Simulation summary

orthorhombic TeCl4 (tellurium(IV) chloride) [Fdd2, no. 43] by DD-r²SCANH with spin-orbit coupling → calculated band gap 3.63 eV
rhombohedral Co2(CN2)3 [R-3c, no. 167] by HSE06 → calculated band gap 2.59 eV
antifluorite dilithium sulfide [Fm-3m, no. 225], strained +3% in shear between [110] and [001] by PBEsol → calculated band gap 3.14 eV
BaAlBO4 [P63] by DD-r²SCANH with spin-orbit coupling → calculated band gap 8.00 eV
NiAs-type magnesium selenide [P6_3/mmc, no. 194] by SCAN → calculated band gap 3.10 eV [observed: MgSe (zinc blende, F-43m): band gap = 4.05 eV (300 K)]
orthorhombic BaI2·H2O [Pnma, no. 62] by r²SCAN+rVV10 → calculated band gap 4.10 eV
tetragonal CsHgCl3 [I4/mcm, no. 140] by HSE06 → calculated band gap 1.36 eV
Hg2IBr [I4mm] by r²SCAN+rVV10 → calculated band gap 1.87 eV
tetragonal Ca2MoWO8 [I-4, no. 82] by B3LYP → calculated band gap 5.33 eV
hexagonal LiPtH [P-6m2, no. 187] by r2SCAN → calculated band gap 0.00 eV
tetragonal GaSbO4 (gallium antimonate) [I4_1md, no. 109] by HSE06 → calculated band gap 2.94 eV
triclinic Rb(AsF3)(BF4) [P-1, no. 2] by HSE06 → calculated band gap 7.73 eV
Co3H [P63/mmc] by r2SCAN → calculated band gap 0.00 eV
orthorhombic DyHf2Zr [Pmm2, no. 25] by r2SCAN → calculated band gap 0.00 eV
trigonal BeZnS2 [P3m1, no. 156] by LDA → calculated band gap 3.04 eV
monoclinic SrC2O2N2 (strontium cyanate) [P2_1/c, no. 14] by r²SCAN+rVV10 → calculated band gap 3.01 eV
orthorhombic Ba4PbBiO8 [Cmmm, no. 65] by r2SCAN → calculated band gap 0.00 eV
hexagonal Cs2Po [P-62m, no. 189] by HSE06 → calculated band gap 1.88 eV
trigonal TiSnS4 [P-3m1, no. 164] by PBE+D3(BJ) → calculated band gap 0.28 eV
tetragonal LaPtP [I4_1md, no. 109] by r2SCAN → calculated band gap 0.00 eV
antifluorite dirubidium sulfide [Fm-3m, no. 225] by PBE+D4 → calculated band gap 2.01 eV
trigonal LiBaAlSb2 [P3m1, no. 156] by HSE06 → calculated band gap 0.26 eV
ZrTa5B4 [Amm2] by PBE → calculated band gap 0.00 eV
hexagonal ScN (scandium(III) nitride) [P6_3mc, no. 186], at the lattice parameters of InN by PBE → calculated band gap 2.79 eV [observed: unstrained ScN (Fm-3m): band gap = 0.9 eV]